First-principles data

Q: What does r²SCAN+rVV10 give for Ba5P2Sb (space group I4/mcm, No. 140)?
A: The plasma frequency is 0.52 eV, the rms band velocity at the Fermi level is 2.19 ×10⁵ m/s, the λ × ρ0 is 424 ×10⁻¹⁶ Ω m², the lowest plasma frequency ωp is 0.44 eV, the largest principal plasma frequency is 0.55 eV and the figure of merit ρλ along the optimal transport axis is 387 ×10⁻¹⁶ Ω m².

Q: What does r²SCAN give for CaCu2In5 (space group Immm, No. 71)?
A: The plasma frequency is 5.06 eV, the rms band velocity at the Fermi level is 9.21 ×10⁵ m/s, the λ × ρ0 is 18.5 ×10⁻¹⁶ Ω m², the lowest plasma frequency ωp is 4.38 eV, the largest principal plasma frequency is 5.97 eV and the figure of merit ρλ along the optimal transport axis is 13.7 ×10⁻¹⁶ Ω m².

Q: What does r²SCAN give for CoMn2Sn (space group Imm2, No. 44)?
A: The plasma frequency is 2.50 eV, the rms band velocity at the Fermi level is 2.43 ×10⁵ m/s, the λ × ρ0 is 21.4 ×10⁻¹⁶ Ω m², the lowest plasma frequency ωp is 1.29 eV, the largest principal plasma frequency is 3.30 eV and the figure of merit ρλ along the optimal transport axis is 13.0 ×10⁻¹⁶ Ω m².

Task: estimate the r²SCAN result for AlYZn (space group Ima2, No. 46).
Answer: plasma frequency 3.47 eV, rms band velocity at the Fermi level 4.63 ×10⁵ m/s, λ × ρ0 19.9 ×10⁻¹⁶ Ω m², lowest plasma frequency ωp 3.17 eV, largest principal plasma frequency 3.84 eV and figure of merit ρλ along the optimal transport axis 16.9 ×10⁻¹⁶ Ω m²

Task: estimate the r²SCAN result for CNTi4Zn2 (space group P-3m1, No. 164).
Answer: plasma frequency 3.82 eV, rms band velocity at the Fermi level 3.77 ×10⁵ m/s, λ × ρ0 13.6 ×10⁻¹⁶ Ω m², lowest plasma frequency ωp 1.91 eV, largest principal plasma frequency 4.48 eV and figure of merit ρλ along the optimal transport axis 10.1 ×10⁻¹⁶ Ω m²

Task: estimate the r²SCAN result for SrIrO3 (space group C2/c).
Answer: plasma frequency 2.22 eV, rms band velocity at the Fermi level 2.48 ×10⁵ m/s, λ × ρ0 26.7 ×10⁻¹⁶ Ω m², lowest plasma frequency ωp 2.07 eV, largest principal plasma frequency 2.32 eV and figure of merit ρλ along the optimal transport axis 24.5 ×10⁻¹⁶ Ω m²

Task: estimate the r²SCAN result for Pt2Zn (space group Pnma, No. 62).
Answer: plasma frequency 3.84 eV, rms band velocity at the Fermi level 4.14 ×10⁵ m/s, λ × ρ0 15.9 ×10⁻¹⁶ Ω m², lowest plasma frequency ωp 3.37 eV, largest principal plasma frequency 4.08 eV and figure of merit ρλ along the optimal transport axis 13.7 ×10⁻¹⁶ Ω m²

Task: estimate the r²SCAN result for FeGa2Ta6 (space group P-62m, No. 189).
Answer: plasma frequency 3.72 eV, rms band velocity at the Fermi level 4.39 ×10⁵ m/s, λ × ρ0 16.3 ×10⁻¹⁶ Ω m², lowest plasma frequency ωp 1.99 eV, largest principal plasma frequency 5.80 eV and figure of merit ρλ along the optimal transport axis 6.79 ×10⁻¹⁶ Ω m²

Q: What does r²SCAN give for Al2Pt8Zr (space group Immm, No. 71)?
A: The plasma frequency is 3.84 eV, the rms band velocity at the Fermi level is 4.08 ×10⁵ m/s, the λ × ρ0 is 15.5 ×10⁻¹⁶ Ω m², the lowest plasma frequency ωp is 3.34 eV, the largest principal plasma frequency is 4.20 eV and the figure of merit ρλ along the optimal transport axis is 14.1 ×10⁻¹⁶ Ω m².

Task: estimate the r²SCAN result for LaRuZn3 (space group P21/m).
Answer: plasma frequency 3.74 eV, rms band velocity at the Fermi level 4.64 ×10⁵ m/s, λ × ρ0 17.2 ×10⁻¹⁶ Ω m², lowest plasma frequency ωp 2.43 eV, largest principal plasma frequency 5.43 eV and figure of merit ρλ along the optimal transport axis 8.61 ×10⁻¹⁶ Ω m²

Task: estimate the r²SCAN+U result for Am2Mn2O7 (space group Fd-3m, No. 227).
Answer: plasma frequency 1.41 eV, rms band velocity at the Fermi level 1.44 ×10⁵ m/s, λ × ρ0 38.4 ×10⁻¹⁶ Ω m² and spin polarization of the current 100 %

Task: estimate the r²SCAN result for La2Rh9Sr (space group R-3m, No. 166).
Answer: plasma frequency 3.51 eV, rms band velocity at the Fermi level 2.95 ×10⁵ m/s, λ × ρ0 13.0 ×10⁻¹⁶ Ω m², lowest plasma frequency ωp 2.83 eV, largest principal plasma frequency 3.80 eV and figure of merit ρλ along the optimal transport axis 11.7 ×10⁻¹⁶ Ω m²

Q: What does r²SCAN give for La4PdPt2 (space group C2/m, No. 12)?
A: The plasma frequency is 2.85 eV, the rms band velocity at the Fermi level is 3.94 ×10⁵ m/s, the λ × ρ0 is 24.7 ×10⁻¹⁶ Ω m², the lowest plasma frequency ωp is 2.67 eV, the largest principal plasma frequency is 3.07 eV and the figure of merit ρλ along the optimal transport axis is 21.3 ×10⁻¹⁶ Ω m².

Q: What does r²SCAN+rVV10 give for ScTe4Ti (space group P2/m, No. 10)?
A: The plasma frequency is 3.34 eV, the rms band velocity at the Fermi level is 6.12 ×10⁵ m/s, the λ × ρ0 is 28.6 ×10⁻¹⁶ Ω m², the lowest plasma frequency ωp is 2.62 eV, the largest principal plasma frequency is 3.73 eV and the figure of merit ρλ along the optimal transport axis is 22.9 ×10⁻¹⁶ Ω m².

Q: What does r²SCAN give for La4Zn2GaAl (space group R-3m)?
A: The plasma frequency is 2.75 eV, the rms band velocity at the Fermi level is 2.98 ×10⁵ m/s, the λ × ρ0 is 23.5 ×10⁻¹⁶ Ω m², the lowest plasma frequency ωp is 2.52 eV, the largest principal plasma frequency is 2.85 eV and the figure of merit ρλ along the optimal transport axis is 21.9 ×10⁻¹⁶ Ω m².

Q: What does r²SCAN give for CuRh8Y3 (space group R3m, No. 160)?
A: The plasma frequency is 4.03 eV, the rms band velocity at the Fermi level is 4.09 ×10⁵ m/s, the λ × ρ0 is 13.0 ×10⁻¹⁶ Ω m², the lowest plasma frequency ωp is 3.69 eV, the largest principal plasma frequency is 4.20 eV and the figure of merit ρλ along the optimal transport axis is 12.2 ×10⁻¹⁶ Ω m².

Task: estimate the r²SCAN result for Au2PdTi2 (space group Cmcm, No. 63).
Answer: plasma frequency 2.88 eV, rms band velocity at the Fermi level 3.18 ×10⁵ m/s, λ × ρ0 20.2 ×10⁻¹⁶ Ω m², lowest plasma frequency ωp 2.77 eV, largest principal plasma frequency 2.95 eV and figure of merit ρλ along the optimal transport axis 17.1 ×10⁻¹⁶ Ω m²

Q: What does r²SCAN give for BaSr3Ca4 (space group Immm)?
A: The plasma frequency is 1.25 eV, the rms band velocity at the Fermi level is 2.03 ×10⁵ m/s, the λ × ρ0 is 70.7 ×10⁻¹⁶ Ω m², the lowest plasma frequency ωp is 0.83 eV, the largest principal plasma frequency is 1.54 eV and the figure of merit ρλ along the optimal transport axis is 48.3 ×10⁻¹⁶ Ω m².

Task: estimate the r²SCAN result for Ag5Ga2Mg2 (space group C2/c, No. 15).
Answer: plasma frequency 5.06 eV, rms band velocity at the Fermi level 7.92 ×10⁵ m/s, λ × ρ0 16.4 ×10⁻¹⁶ Ω m², lowest plasma frequency ωp 4.76 eV, largest principal plasma frequency 5.37 eV and figure of merit ρλ along the optimal transport axis 14.6 ×10⁻¹⁶ Ω m²

Q: What does r²SCAN give for Hf3Zn4Zr (space group P4/mmm, No. 123)?
A: The plasma frequency is 2.29 eV, the rms band velocity at the Fermi level is 4.16 ×10⁵ m/s, the λ × ρ0 is 41.2 ×10⁻¹⁶ Ω m², the lowest plasma frequency ωp is 2.04 eV, the largest principal plasma frequency is 2.40 eV and the figure of merit ρλ along the optimal transport axis is 38.4 ×10⁻¹⁶ Ω m².

Task: estimate the r²SCAN result for Cu4Sc3Si4 (space group Immm, No. 71).
Answer: plasma frequency 3.51 eV, rms band velocity at the Fermi level 4.35 ×10⁵ m/s, λ × ρ0 18.7 ×10⁻¹⁶ Ω m², lowest plasma frequency ωp 2.01 eV, largest principal plasma frequency 4.38 eV and figure of merit ρλ along the optimal transport axis 11.7 ×10⁻¹⁶ Ω m²

Task: estimate the r²SCAN result for La2Ni3Si2 (space group P21/c, No. 14).
Answer: plasma frequency 1.76 eV, rms band velocity at the Fermi level 1.99 ×10⁵ m/s, λ × ρ0 34.1 ×10⁻¹⁶ Ω m², lowest plasma frequency ωp 1.53 eV, largest principal plasma frequency 2.02 eV and figure of merit ρλ along the optimal transport axis 27.1 ×10⁻¹⁶ Ω m²

Task: estimate the r²SCAN result for Pd2SiY2 (space group C2/c, No. 15).
Answer: plasma frequency 2.00 eV, rms band velocity at the Fermi level 2.85 ×10⁵ m/s, λ × ρ0 37.1 ×10⁻¹⁶ Ω m², lowest plasma frequency ωp 1.91 eV, largest principal plasma frequency 2.15 eV and figure of merit ρλ along the optimal transport axis 33.6 ×10⁻¹⁶ Ω m²

Task: estimate the r²SCAN result for IrRe (space group P-6m2, No. 187).
Answer: plasma frequency 7.67 eV, rms band velocity at the Fermi level 7.13 ×10⁵ m/s, λ × ρ0 6.07 ×10⁻¹⁶ Ω m², lowest plasma frequency ωp 7.42 eV, largest principal plasma frequency 8.14 eV and figure of merit ρλ along the optimal transport axis 5.17 ×10⁻¹⁶ Ω m²

Task: estimate the r²SCAN result for Pd13Tl9 (space group P-3m1).
Answer: plasma frequency 3.22 eV, rms band velocity at the Fermi level 4.91 ×10⁵ m/s, λ × ρ0 25.6 ×10⁻¹⁶ Ω m², lowest plasma frequency ωp 3.13 eV, largest principal plasma frequency 3.39 eV and figure of merit ρλ along the optimal transport axis 24.9 ×10⁻¹⁶ Ω m²

Q: What does r²SCAN give for AgAu2La (space group Fm-3m, No. 225)?
A: The plasma frequency is 4.96 eV, the rms band velocity at the Fermi level is 7.77 ×10⁵ m/s and the λ × ρ0 is 16.7 ×10⁻¹⁶ Ω m².

Task: estimate the r²SCAN result for Ca3Ir2Zn (space group R-3c, No. 167).
Answer: plasma frequency 3.71 eV, rms band velocity at the Fermi level 5.55 ×10⁵ m/s, λ × ρ0 21.8 ×10⁻¹⁶ Ω m², lowest plasma frequency ωp 2.23 eV, largest principal plasma frequency 5.60 eV and figure of merit ρλ along the optimal transport axis 10.2 ×10⁻¹⁶ Ω m²

Task: estimate the r²SCAN+rVV10 result for Ca2InLaN (space group P4/mmm, No. 123).
Answer: plasma frequency 2.90 eV, rms band velocity at the Fermi level 3.45 ×10⁵ m/s, λ × ρ0 23.0 ×10⁻¹⁶ Ω m², lowest plasma frequency ωp 2.76 eV, largest principal plasma frequency 2.96 eV and figure of merit ρλ along the optimal transport axis 21.0 ×10⁻¹⁶ Ω m²

Task: estimate the r²SCAN result for CrFe2Ir9 (space group P4/mmm, No. 123).
Answer: plasma frequency 3.97 eV, rms band velocity at the Fermi level 3.01 ×10⁵ m/s, λ × ρ0 10.9 ×10⁻¹⁶ Ω m², lowest plasma frequency ωp 3.07 eV, largest principal plasma frequency 4.35 eV and figure of merit ρλ along the optimal transport axis 9.08 ×10⁻¹⁶ Ω m²

Task: estimate the r²SCAN result for NdSnZn (space group P63/mmc, No. 194).
Answer: plasma frequency 2.13 eV, rms band velocity at the Fermi level 4.84 ×10⁵ m/s, λ × ρ0 55.8 ×10⁻¹⁶ Ω m², lowest plasma frequency ωp 1.42 eV, largest principal plasma frequency 2.41 eV and figure of merit ρλ along the optimal transport axis 45.2 ×10⁻¹⁶ Ω m²

Q: What does r²SCAN give for Au4Sn2GeBi (space group I4/mmm)?
A: The plasma frequency is 8.32 eV, the rms band velocity at the Fermi level is 11.8 ×10⁵ m/s, the λ × ρ0 is 8.94 ×10⁻¹⁶ Ω m², the lowest plasma frequency ωp is 8.21 eV, the largest principal plasma frequency is 8.55 eV and the figure of merit ρλ along the optimal transport axis is 8.61 ×10⁻¹⁶ Ω m².

Task: estimate the r²SCAN result for Ni12Cu2Si7 (space group P-6).
Answer: plasma frequency 4.23 eV, rms band velocity at the Fermi level 4.79 ×10⁵ m/s, λ × ρ0 13.9 ×10⁻¹⁶ Ω m², lowest plasma frequency ωp 3.93 eV, largest principal plasma frequency 4.77 eV and figure of merit ρλ along the optimal transport axis 9.81 ×10⁻¹⁶ Ω m²